Calculated properties

Q: What does r²SCAN+D3(BJ) give for CdSnZnO3 (P21/m)?
A: The calculated widest DOS gap near the Fermi level EF is 1.021 eV and the calculated energy of the lowest unoccupied state relative to the highest occupied state is 1.021 eV.

Q: What does r2SCAN give for In_{Mg} (site 2 of 2) in Mg₃V₂O₈ (#64) (1 of 6 replaced)?
A: The calculated widest DOS gap near the Fermi level EF is 3.225 eV and the calculated energy of the lowest unoccupied state relative to the highest occupied state is 0.000 eV.
Experimentally, undoped Mg3V2O8 (Cmce) has an optical gap of 3.85 eV (fundamental absorption boundary, optical absorption).

Task: estimate the r²SCAN+rVV10 result for ScInGaN3 (Cc).
Answer: calculated widest DOS gap near the Fermi level EF 2.518 eV and calculated energy of the lowest unoccupied state relative to the highest occupied state 2.518 eV

Task: estimate the r2SCAN result for In₄Ga₂PAs₅ (#5).
Answer: calculated widest DOS gap near the Fermi level EF 0.336 eV and calculated energy of the lowest unoccupied state relative to the highest occupied state 0.336 eV

Task: estimate the DD-RSH-CAM result for neutral V_{Au} in Cs₂AuAs (#63) (32 atoms per supercell).
Answer: calculated widest DOS gap near the Fermi level EF 0.873 eV and maximum atom-resolved spin moment 0.228 μB

Q: What does SCAN+rVV10 give for scheelite-type ZrSiO₄?
A: The calculated widest DOS gap near the Fermi level EF is 4.725 eV and the calculated energy of the lowest unoccupied state relative to the highest occupied state is 4.725 eV.
Measurements on ZrSiO4 (phase not stated) find a band gap of 6.5 eV.

Q: What does HSE06 give for Cl_{Se} (site 1 of 3) in Hg₂Zn₆S₅Se₃ (#160) (1 of 9 replaced)?
A: The calculated widest DOS gap near the Fermi level EF is 0.583 eV and the calculated energy of the lowest unoccupied state relative to the highest occupied state is 0.000 eV.

Task: estimate the PBEsol result for Si_{P} in GaAl₃PSb₃ (#38) (1 of 4 replaced).
Answer: calculated widest DOS gap near the Fermi level EF 0.454 eV and calculated energy of the lowest unoccupied state relative to the highest occupied state 0.000 eV